Within r²SCAN, Ta5Ti3Si8 (space group #8) is found to have a mean bond length at the Ti site for 7-fold coordination of 2.620 Å and a mean bond length at the Ta site for 7-fold coordination of 2.634 Å.